The (510) face of Al4 In1 P5 [Cmc21, #36] was studied in r²SCAN, where its E_vac − E_VBM equals 5.80 eV.

Within rev-vdW-DF2, As4 Se5 [P21/m, #11] is found to have a mean atomic volume of 27.1 Å3/atom.

Within r²SCAN, Ca8 Cu1 Zn2 [C2/m, #12] is found to have a total magnetic moment per atom of 0.00 Bohr magnetons per atom.

Within mBEEF, Ni1 Ti1 Zr2 [P4mm, #99] is found to have a formation energy of -0.20 eV per atom.

CsBS3O11 [P21/c] was studied in r²SCAN, where its bulk modulus B equals 13 GPa.

C16H14O10 [P-1, #2] was studied in r²SCAN+rVV10 shifted to the HSE06 gap, where its real part of the refractive index at 589 nm with the electric field 51° off the b axis equals 1.56, its principal refractive index at 589 nm (axis inclined 46° to c) equals 1.93 and its real part of the refractive index at 589 nm with the electric field 48° off the b axis equals 2.23.

Within r²SCAN+rVV10 with HSE06 band edges, tetragonal HgCdTe2(100) [zincblende (110)]/orthorhombic ScAlN2(100) [wurtzite (11-20)] is found to have a VBO (film relative to the substrate) of 0.49 eV and a CBO (film relative to the substrate) of -3.29 eV.

Si1 W2 [Fddd, #70] was studied in r²SCAN, where its Fermi-level density of states equals 0.39 per eV per atom.

Within r²SCAN+U+rVV10, cesium chromium trichloride (CsCrCl3) [C2/c, #15] (at 300 kelvin) is found to have a κ_lat of 0.80 W/m-K, a monoisotopic lattice thermal conductivity of 0.81 W/m-K, a lattice thermal conductivity κ_L for 100 nm grains of 0.71 W/m-K, a lattice thermal diffusivity of 0.56 mm²/s, a constant-volume heat capacity of 1.44 MJ/(m³ K) and a heat-capacity-weighted anharmonic linewidth (% of frequency) of 5.8.

Within r²SCAN+rVV10 with HSE06 band edges, polar orthorhombic ZrO2(110)/cubic SrS(100) is found to have a VBO (film relative to the substrate) of -1.67 eV and a CBO (film relative to the substrate) of 0.412 eV.

Within r²SCAN, Ga2 Mn4 Zn5 [P2/m, #10] is found to have a highest spin moment in any atom-centred sphere of 3.71 μB.

Al1 Ba2 Ga1 Mg2 [Imma, #74] was studied in r²SCAN, where its electronic density of states near the Fermi level (within about 0.4 eV) equals 0.688 states/eV per atom and its BaMgGa–BaMgAl mixing energy (P4/nmm endmembers as reference) equals 1.321 meV per atom.

Within r²SCAN, Ba1 Pd1 Pt2 [R-3m, #166] is found to have a partial DOS of Ba 5d states at E_F per eV and Ba atom of 0.099, a partial DOS of Pd 4d states at E_F per eV and Pd atom of 0.80 and a partial DOS of Pt 5d states at E_F per eV and Pt atom of 0.74.

Within PBEsol + spin-orbit coupling, B2 IrAl [Pm-3m] is found to have an electron-phonon coupling parameter λ_ep of 0.10, a relative contribution of the three lowest phonon branches to λ of 84 %, a superconducting T_c of 0.00 K, an anisotropic superconducting transition temperature of 0.00 K, an electronic specific heat coefficient γ including electron-phonon enhancement of 1.0 mJ/(K² mol of formula units) and a N_↑(E_F) + N_↓(E_F) of 0.20 per eV per atom.

Within r²SCAN, Nb2RuAu [I4/mmm] is found to have a formation energy of -0.20 eV per atom.

Within r²SCAN+rVV10, Fm-3m TiN(100) on I4/mcm SrS2(001) is found to have a shortest film–substrate distance of 2.34 Å and a dipole-induced potential shift at the interface of -3.24 eV.